Calculated properties

The In_Ga-V_N associate in GaN was studied in r²SCAN (remark: at or just beyond a band edge in HSE06), where its ε(0/−1) − Ev equals 2.68 eV.
Zr2SnS6 [P-3m1] was studied in r2SCAN+rVV10, where its mass density equals 3.98 g/cm^3, its E_compound − E_competing phases equals 0 meV per atom and its cohesive energy Ec equals 5.14 eV/atom.
SrAuScS3 [P2_1/m] was studied in r²SCAN, where its centroid of the Sr-projected phonon DOS equals 108 1/cm, its centroid of the Au-projected phonon DOS equals 101 1/cm, its centroid of the Sc-projected phonon DOS equals 198 1/cm and its centroid of the S-projected phonon DOS equals 227 1/cm.
Within HSE06, Na2Hg2CaBi2 [R-3m] (+2% isotropic strain within the (0001) plane) (remark: doubtful) is found to have an E_strain of 5.155 meV per atom.
Fe3Co4 [R-3m] was studied in r²SCAN, where its R at λ = 450 nm equals 50 %, its R at λ = 550 nm equals 50 %, its R at λ = 633 nm equals 49 % and its R at λ = 650 nm equals 49 %.
Within PET-OMAD-S (machine-learned potential), BaCaPd2Al4 [Amm2] is found to have a volume per atom of 21.9 Å³ per atom.
Within rev-vdW-DF2, Zr3GeS2Se6 [P1] is found to have an average bond length from Ge to its 6 closest atoms of 2.602 Å.
Within HSE06, Rb2Li2RhO4 [C2/m] is found to have a calculated energy gap of 1.61 eV.
Within MACE-MPA-0 (machine-learned potential), YZrP2 [P4/mmm] is found to have an elastic stiffness constant C44 of 59.06 GPa, a Poisson's ratio νH in the Hill approximation of 0.217, a vL (polycrystal) of 6.567 km/s, a polycrystalline shear wave velocity of 3.948 km/s and a Debye characteristic temperature from elastic data of 476.0 K.
C16H20CoO10 [P-1] was studied in r2SCAN+rVV10 (remark: has imaginary modes; without LO-TO splitting), where its highest optical phonon frequency at Γ equals 3569 1/cm.
Ca3Ag3Al8 [Immm] was studied in r²SCAN, where its imaginary part of the interband dielectric function at 3 eV equals 17 and its imaginary part of the interband dielectric function at 5 eV equals 4.4.
W3O8 [Pbam] was studied in r2SCAN+U (remark: metallic, and in good metals electrons carry most of the heat), where its bulk/shear modulus ratio equals 2.11, its vl equals 6.25 km/s, its transverse speed of sound equals 3.37 km/s, its average speed of sound equals 3.76 km/s, its TD equals 479 K and its minimum lattice thermal conductivity equals 1.3 W m-1 K-1.
SrAgBiS3 [P2_1/m] was studied in r2SCAN+rVV10, where its C44 equals 19.5 GPa, its C55 equals 21.4 GPa, its C66 equals 41.5 GPa, its C15 equals -6.0 GPa, its C25 equals 0.7 GPa and its C35 equals -2.6 GPa.
Within r²SCAN, Zr2IrGe [P2_1/m] is found to have an absorption cross section per unit volume of a small sphere in water from 400 to 700 nm of 14 μm²/μm³ and an absorption cross section per unit volume of a small sphere in water from 700 to 1350 nm of 5.6 μm²/μm³.
Within r2SCAN+rVV10, La2Co3 [P-3m1] is found to have an imaginary part of the interband dielectric function at 3 eV of 15 and an imaginary part of the interband dielectric function at 5 eV of 5.4.
Within r²SCAN, La2Sn2O5S2 [I4/mmm] is found to have a volume per atom of 17.6 Å³ per atom.
CsLiTeBr5Cl [P1] was studied in PBEsol, where its one-third of the trace of the high-frequency dielectric tensor equals 3.554 and its mean long-wavelength refractive index equals 1.885.
Within rev-vdW-DF2, BaO [P6_3/mmc] is found to have a volume per atom of 25.8 Å³ per atom.
Within r2SCAN+rVV10, a film of cubic CoSi2(111) on cubic CaO(100) is found to have a smallest cross-interface atomic separation of 1.78 Å and an interface dipole Δ of 3.43 eV.
YSc2Sn [Cmcm] was studied in r²SCAN, where its Y 4d electron count per atom (filled states) equals 1.9, its Y 4d-band center vs. EF (occupied states) equals -1.75 eV, its Sc 3d electron count per atom (filled states) equals 1.8, its Sc 3d-band center vs. EF (occupied states) equals -0.96 eV, its Sn 5s electron count per atom (filled states) equals 1.4 and its Sn 5s-band center vs. EF (occupied states) equals -7.56 eV.
ScGaF6 [Fm-3m] was studied in r²SCAN, where its dE_g/dP equals 67.0 meV/GPa, its calculated ∂Eg/∂(ln V) equals -7.49 eV, its calculated dE_g^dir/d ln V equals -7.51 eV and its B equals 112 GPa.
Mg3MoH6 [R-3] was studied in r²SCAN, where its formation enthalpy equals -0.18 eV/atom.
Si_Zn in Ag2ZnSiTe4 [I-4] was studied in r2SCAN+rVV10 with HSE06 band edges (remark: further charges may be stable), where its ZPL position for electron capture by a center of charge +2 equals 0.87 eV, its lattice relaxation energy for electron capture by the +2 charge state equals 0.20 eV, its mean phonon energy ħω for electron capture at q = +2 equals 20 meV, its Huang–Rhys factor (lower bound) for electron capture in the +2 charge state equals 9.8, its classical NMP barrier (e⁻ capture, initial charge state +2) equals 0.56 eV and its Eem (radiative e⁻ capture, initial charge +2) equals 0.67 eV.
Within PBEsol, Ca8Li6AlCd [Cmmm] (same cell size and shape as Ca8Zn6AlCd) is found to have a calculated energy gap of 0.00 eV.
Within r2SCAN+rVV10, MnPd3Te8 [C2/m] is found to have a Te 5p electron count per atom (filled states) of 4.2 and a Te 5p-band center vs. EF (occupied states) of -3.34 eV.
Pd2Ge [P4/nmm] was studied in r²SCAN, where its imaginary part of the interband dielectric function at 3 eV equals 14 and its imaginary part of the interband dielectric function at 5 eV equals 6.4.
Within r²SCAN, La2Rh4Sb3Te [P-4m2] is found to have an intraband plasma frequency of 2.99 eV, an rms band velocity at the Fermi level of 3.42 ×10⁵ m/s, a ρ·λ of 21.1 ×10⁻¹⁶ Ω m², a smallest principal plasma frequency of 1.70 eV, an ωp,max of 3.46 eV and a resistivity × MFP along the best axis of 16.3 ×10⁻¹⁶ Ω m².
TiWN [P4/nmm] was studied in rVV10, where its formation enthalpy equals -1.02 eV/atom.
Within r2SCAN + spin-orbit coupling, inverse perovskite Ba3SiO (remark: The undoped crystal's own electrons and holes change the coefficient by 10 μV/K or more up to 10¹⁹ per cm³ at 600 K and up to 10²⁰ at 900 K, and the second set's often at heavier doping and lower temperature too. Those values, of which some even have their sign reversed, hang on the gap, and on giving electrons and holes the same relaxation time. r2SCAN usually makes a gap too narrow. HSE06 gives these bands a gap of 0.60 eV) is found to have a carrier concentration n = p in the undoped material at room temperature of 6.5e+15 cm⁻³, a carrier concentration n = p in the undoped material at 600 K of 1.3e+18 cm⁻³ and a carrier concentration n = p in the undoped material at 900 K of 1.1e+19 cm⁻³.
Within r2SCAN + spin-orbit coupling, conduction electrons in CaRu2As2 [I4/mmm] (remark: The undoped crystal's own electrons and holes change the coefficient by 10 μV/K or more up to 10²¹ per cm³ at 300 K, up to 10²¹ at 600 K and up to 10²¹ at 900 K, and the second set's often at heavier doping and lower temperature too. Those values hang on the overlap, and on giving electrons and holes the same relaxation time. r2SCAN can close a real gap. HSE06 gives these bands no gap) is found to have a thermopower at room temperature for a doping level of 1e+18 cm⁻³ of -2 μV K⁻¹, a thermopower at room temperature for a doping level of 1e+19 cm⁻³ of -2 μV K⁻¹, a thermopower at room temperature for a doping level of 1e+20 cm⁻³ of -1 μV K⁻¹ and a thermopower at room temperature for a doping level of 1e+21 cm⁻³ of -1 μV K⁻¹.
Sc12Co6Al [Im-3] was studied in r²SCAN, where its modulus of rigidity equals 41.2 GPa, its Young's modulus E equals 104 GPa, its Poisson coefficient equals 0.27, its mass density equals 4.25 g/cm^3, its B equals 75.1 GPa and its universal anisotropy factor AU equals 0.00.
HfMoGa [Imma] was studied in r²SCAN, where its C11 equals 297 GPa, its C12 equals 97.7 GPa, its C13 equals 123 GPa, its C22 equals 268 GPa, its C23 equals 135 GPa and its C33 equals 259 GPa.